DFT results

Within PET-OMat-S (machine-learned potential), ScMn3S4 (Pm-3m) (remark: not the ground state) is found to have a conventional cell volume of 136.9 Å³ and a number of atoms in the cell of 8. chalcopyrite ZnSnAs2 was studied in PET-OMat-S (machine-learned potential), where its conventional cell volume equals 421.4 Å³, its number of formula units Z equals 4 and its volume per atom equals 26.34 Å³. Ti5W4 (I4/mmm) was studied in DFT (r2SCAN), where its conventional cell volume equals 294.7 Å³ and its number of formula units Z equals 2. Within r²SCAN+rVV10, ScNi2Sb (P63/mmc) is found to have a conventional cell volume of 124.1 Å³, a number of formula units Z of 2 and a volume per atom of 15.51 Å³. Within DFT (PBEsol), Mg2STe (P3m1) is found to have a conventional cell volume (4 atoms) of 110.0 Å³ and a volume per atom of 27.50 Å³. Within DFT (r2SCAN), CuHf8C4S8 (P3m1) is found to have a conventional cell volume (Z = 1) of 373.0 Å³ and a volume per atom of 17.76 Å³. Ba6NiZn (P-31c) was studied in DFT (r2SCAN), where its conventional cell volume (Z = 2) equals 830.5 Å³. MoIr3Pt4 (I4/mmm) was studied in LAK, where its conventional cell volume equals 246.7 Å³ and its number of formula units Z equals 2. Within DFT (PBE), TmNiSn (Pnma) is found to have a conventional cell volume of 237.8 Å³, a number of atoms in the cell of 12 and a volume per atom of 19.82 Å³. Pb2Hg2Zn3Te7 (R3m) was studied in hybrid DFT (HSE06), where its conventional cell volume (hexagonal axes) equals 1494 Å³, its number of atoms in the cell equals 42 and its volume per atom equals 35.57 Å³. Within DFT (r2SCAN), Lu16NbV15O64 (I-4m2) is found to have a conventional cell volume of 2461 Å³ and a number of formula units Z of 2. Within PET-OMat-S (machine-learned potential), Ba2Hf2Bi3Br3 (P-6m2) is found to have a conventional cell volume (10 atoms) of 341.3 Å³.